Task: estimate the r2SCAN+rVV10 result for Y8AuSb3Te4 [No. 166].
Answer: average Y Bader charge 1.72 e, average Au Bader charge -2.33 e, average Sb Bader charge -1.85 e and average Te Bader charge -1.47 e

Q: What does r2SCAN+U give for CsLiUBr6 [No. 163]?
A: The average Cs Bader charge is 0.89 e, the average Li Bader charge is 0.92 e, the average U Bader charge is 2.28 e and the average Br Bader charge is -0.68 e.

Task: estimate the DFT (r2SCAN) result for Ca6Mg5Al [No. 71].
Answer: average Ca Bader charge 1.22 e, average Mg Bader charge -1.03 e and average Al Bader charge -2.16 e

Task: estimate the DFT (r2SCAN) result for PrCuSn2 [No. 63].
Answer: average Pr Bader charge 1.46 e, average Cu Bader charge -0.44 e and average Sn Bader charge -0.51 e

Task: estimate the DFT (r2SCAN) result for Cs3(NH3)4F3 [No. 220].
Answer: average Cs Bader charge 0.89 e, average N Bader charge -1.27 e, average H Bader charge 0.41 e and average F Bader charge -0.86 e

Task: estimate the DFT (r2SCAN) result for ScPd4Ag3 [No. 139].
Answer: average Sc Bader charge 1.66 e, average Pd Bader charge -0.41 e and average Ag Bader charge -0.01 e

Task: estimate the DFT (r2SCAN) result for Sc4Os7Ge6 [No. 229].
Answer: average Sc Bader charge 1.64 e, average Os Bader charge -0.78 e and average Ge Bader charge -0.18 e

Task: estimate the DFT (r2SCAN) result for Ac2CdZrO6 [No. 14].
Answer: average Cd Bader charge 1.28 e, average Ac Bader charge 2.27 e, average Zr Bader charge 2.60 e and average O Bader charge -1.40 e

Q: What does r2SCAN+rVV10 give for C8H9IO2 [No. 36]?
A: The average C Bader charge is 0.20 e, the average H Bader charge is 0.06 e, the average O Bader charge is -1.17 e and the average I Bader charge is 0.17 e.

Q: What does DFT (r2SCAN) give for SrFeRuAs2 [No. 119]?
A: The average Sr Bader charge is 1.44 e, the average Fe Bader charge is 0.53 e, the average Ru Bader charge is -0.28 e and the average As Bader charge is -0.84 e.

Q: What does r2SCAN+rVV10 give for AcIBr2 [Cmcm]?
A: The average Ac Bader charge is 2.15 e, the average I Bader charge is -0.68 e and the average Br Bader charge is -0.74 e.

Task: estimate the r2SCAN+U result for Ti3O(PO4)3 [P21/m].
Answer: average Ti Bader charge 2.34 e, average P Bader charge 3.90 e and average O Bader charge -1.44 e

Q: What does DFT (r2SCAN) give for ZrRhSn [P-62c]?
A: The average Zr Bader charge is 1.61 e, the average Rh Bader charge is -1.48 e and the average Sn Bader charge is -0.14 e.

Task: estimate the DFT (r2SCAN) result for Sc2V4Ga3C3 [No. 15].
Answer: average Sc Bader charge 1.60 e, average V Bader charge 1.22 e, average Ga Bader charge -0.84 e and average C Bader charge -1.85 e

Task: estimate the r2SCAN+rVV10 result for MnAs4S7 [No. 12].
Answer: average Mn Bader charge 1.27 e, average As Bader charge 0.92 e and average S Bader charge -0.71 e

Q: What does DFT (r2SCAN) give for La3NS3 [Pnma]?
A: The average La Bader charge is 1.90 e, the average N Bader charge is -1.67 e and the average S Bader charge is -1.34 e.

Task: estimate the DFT (r2SCAN) result for Tl2Zn3RhF12 [C2/m].
Answer: average Tl Bader charge 0.90 e, average Zn Bader charge 1.54 e, average Rh Bader charge 2.01 e and average F Bader charge -0.70 e

Task: estimate the DFT (r2SCAN) result for ZrNi2Zn [Fm-3m].
Answer: average Zr Bader charge 1.55 e, average Ni Bader charge -0.75 e and average Zn Bader charge -0.05 e

Task: estimate the r2SCAN+rVV10 result for C38H34N6 [No. 2].
Answer: average C Bader charge 0.10 e, average H Bader charge 0.12 e and average N Bader charge -1.29 e

Q: What does r2SCAN+rVV10 give for AuSO4 [No. 61]?
A: The average Au Bader charge is 1.00 e, the average S Bader charge is 4.02 e and the average O Bader charge is -1.25 e.

Q: What does DFT (r2SCAN) give for Nb2CSe [No. 194]?
A: The average Nb Bader charge is 1.48 e, the average C Bader charge is -1.85 e and the average Se Bader charge is -1.11 e.

Q: What does DFT (r2SCAN) give for BaAg4Ge2 [No. 65]?
A: The average Ba Bader charge is 1.28 e, the average Ag Bader charge is -0.14 e and the average Ge Bader charge is -0.36 e.

Q: What does DFT (r2SCAN) give for TlIO4 [No. 88]?
A: The average Tl Bader charge is 0.91 e, the average I Bader charge is 3.36 e and the average O Bader charge is -1.07 e.

Q: What does r2SCAN+rVV10 give for TlBiPo2 [No. 166]?
A: The average Tl Bader charge is 0.35 e, the average Bi Bader charge is 0.60 e and the average Po Bader charge is -0.48 e.